Calculated properties

crystal, symmetry, system, theory, remark, result
Ni(001) on MoO3(100) (molybdite structure), -, -, r2SCAN+rVV10, -, interface spacing 1.46 Å
Sn₂AgCuSr, I-4m2, -, DFT (r2SCAN), -, Fermi-level density of states 0.32 per eV per atom
In8P3Sb5, C222, -, MS0, -, computed band gap 0.0 eV
MnGe₂Br₆, C2/m, -, r2SCAN+U+rVV10, -, me* 0.50 m_e
YAgSi, P-62m, electrons, r2SCAN+SOC, "The undoped crystal's own electrons and holes change the coefficient by 10 μV/K or more up to 10²⁰ per cm³ at 300 K, up to 10²¹ at 600 K and up to 10²¹ at 900 K, and the second set's often at heavier doping and lower temperature too. Those values hang on the overlap, and on giving electrons and holes the same relaxation time. r2SCAN can close a real gap. HSE06 gives these bands no gap", Seebeck coefficient at 300 K and a carrier concentration of 1e+18 cm⁻³ -18 uV/K; Seebeck coefficient at 300 K and a carrier concentration of 1e+19 cm⁻³ -18 uV/K; Seebeck coefficient at 300 K and a carrier concentration of 1e+20 cm⁻³ -21 uV/K; Seebeck coefficient at 300 K and a carrier concentration of 1e+21 cm⁻³ -14 uV/K
rhombohedral BFO, -, -, r2SCAN+U, -, nearest-neighbour bond length d(Fe–O) 1.96 Å; nearest-neighbour bond length d(Bi–O) 2.28 Å
h-BN, P63/mmc, N on B's site next to N on B's site, DFT (r2SCAN), the host may rearrange around N_B–N_B(-1), (0/-) defect level above the top of the valence band 3.95 eV
Rb₂IF, P4/nmm, -, r2SCAN+rVV10, -, electron DOS effective mass 0.40 m_e; effective conduction band density of states (300 K) 6.3e+18 cm^-3; energy offset of the second conduction band from the first 0.60 eV; hole effective mass mp* 3.6 m_e; hole DOS effective mass 7.8 m_e; NV (300 K) 5.4e+20 cm^-3
P4/nmm LaOF (101)/Cmm2 V₂MoO₈ (010), -, -, r2SCAN+rVV10, -, shortest interatomic distance across the interface 1.76 Å; interface dipole Δ -1.19 eV
B₂O₃-doped SiO₂ glass (3.1 mol% B₂O₃), -, -, r2SCAN+rVV10, a learned potential made the glass; this method failed its lab check; its conductivities tend to be low, harmonic (Allen-Feldman) thermal conductivity at 600 K 1.15 W/(m K)
Ta₂La₂O₇F₂, C2/m, temperature: 300 K, DFT (r2SCAN), -, "median phonon group velocity (heat-carrying modes, minimum-κ direction) 1.7 km s⁻¹; median lifetime of heat-carrying phonons along the direction of lowest thermal conductivity 12 ps"
CuZn₂P₂O₈, P-1, -, DFT (r2SCAN), -, phonon contribution to the Helmholtz free energy (T = 50 K) 86 meV/atom; phonon contribution to the Helmholtz free energy (T = 100 K) 85 meV/atom; phonon contribution to the Helmholtz free energy (T = 200 K) 77 meV/atom; phonon contribution to the Helmholtz free energy (T = 298 K) 62 meV/atom; phonon contribution to the Helmholtz free energy (T = 600 K) -14 meV/atom; phonon contribution to the Helmholtz free energy (T = 1000 K) -168 meV/atom